r²SCAN+rVV10 predicts that C20H22N2O10 in P-1 has a formation energy per atom of -0.44 eV per atom.

r2SCAN gives Ho2ScHfRe4Os4 in P3m1 a formation energy per atom of -0.36 eV per atom.

rMS-RPBEl gives CaAgTeCl in R-3m (remark: doubtful: it includes the strain energy of another functional's geometry) a formation energy per atom of -1.28 eV per atom.

MACE-MPA-0+D3(BJ) (machine-learned potential) gives AgInSnTe3Se in P1 a formation energy per atom of -0.22 eV per atom.

r²SCAN+rVV10 gives K2HBr in Pnma a formation energy per atom of -1.12 eV per atom.

LDA gives LaScZn2 in Fm-3m a formation energy per atom of -0.26 eV per atom.

r2SCAN gives BaMg2AuZn in I4mm a formation energy per atom of -0.40 eV per atom.

rVV10 gives LaTi2Ga2 in I4/mmm (remark: doubtful: it includes the strain energy of another functional's geometry) a formation energy per atom of -0.33 eV per atom.